We ran DFT-r2SCAN on K2BiRuO6 (R-3, no. 148) and found that its cell volume (hexagonal axes, Z = 6) is 944.4 Å³.

We ran DFT-r2SCAN on CsCuMoSe4 (I-4, no. 82) and found that its cell volume is 419.6 Å³ and its number of atoms in the cell is 14.

We ran DFT-r2SCAN on AgYZn4 (P6/mmm, no. 191) and found that its cell volume (Z = 1) is 105.5 Å³ and its volume per atom is 17.58 Å³.

We ran r2SCAN+rVV10 on NaLiFe2Se4 (I-4, no. 82) and found that its cell volume is 390.2 Å³ and its number of formula units Z is 2.

We ran SevenNet-0 (machine-learned potential) on In3Tl2AlSb6 (C222, no. 21) and found that its cell volume is 874.0 Å³ and its number of atoms in the cell is 24.

When Cu7Si (Fm-3m, no. 225) is calculated with DFT-r2SCAN, the cell volume is 368.3 Å³ and the number of formula units Z is 4.

When YRhBi (P-62m) is calculated with DFT-r2SCAN, the cell volume (Z = 3) is 200.2 Å³ and the volume per atom is 22.25 Å³.

We ran rVV10 on Sn4S2TeSe (Pm, no. 6) and found that its cell volume is 232.2 Å³, its number of formula units Z is 1 and its volume per atom is 29.02 Å³.

We ran DFT-PBEsol on ScAg2O4 (I4_1/a, no. 88) and found that its cell volume is 318.3 Å³ and its number of atoms in the cell is 28.

We ran DFT-r2SCAN on CaBi3Ge3Sb5O24 (P3) and found that its cell volume (36 atoms) is 466.6 Å³.

When TiNiSi4 (R-3m, no. 166) is calculated with DFT-PBEsol, the cell volume (hexagonal axes, Z = 3) is 260.1 Å³.

We ran PBE+D3(BJ) on WMoSe3Te (P3m1, no. 156) and found that its cell volume is 125.0 Å³ and its number of formula units Z is 1.

We ran DFT-r2SCAN on Sc2Hf2Rh3 (R-3m, no. 166) and found that its cell volume (hexagonal axes) is 397.9 Å³ and its number of atoms in the cell is 21.

When LiBiO3 (R-3c) is calculated with DFT-PBE, the cell volume (hexagonal axes) is 372.9 Å³ and the number of formula units Z is 6.

When SrFe7O12 (Im-3, no. 204) is calculated with DFT-PBEsol, the cell volume is 363.9 Å³, the number of formula units Z is 2 and the volume per atom is 9.098 Å³.

We ran DFT-r2SCAN on SrLa2Ag2 (P4/mbm, no. 127) and found that its cell volume is 316.5 Å³, its number of formula units Z is 2 and its volume per atom is 31.65 Å³.